Task: estimate the r²SCAN result for gallium aluminum oxide (GaAlO3) (space group R32).
Answer: BTE-calculated LTC along the a axis at room temperature using r2SCAN 14.28 W m-1 K-1, lattice thermal conductivity along the b axis at room temperature (BTE, r2SCAN) 14.28 W m-1 K-1, lattice thermal conductivity along [001] at room temperature obtained by solving the BTE with r2SCAN force constants 15.73 W m-1 K-1, phonon mean-free-path at a normalised accumulated thermal conductivity of 0.5 at room temperature (Peierls–Boltzmann equation, r²SCAN) 63.3 nm, mean κ_lat at room temperature with no phonon–isotope scattering (r2SCAN phonon BTE) 14.87 W m-1 K-1 and proportion of heat-carrying phonon scattering due to four-phonon interactions in an r2SCAN BTE calculation at room temperature 3.0 %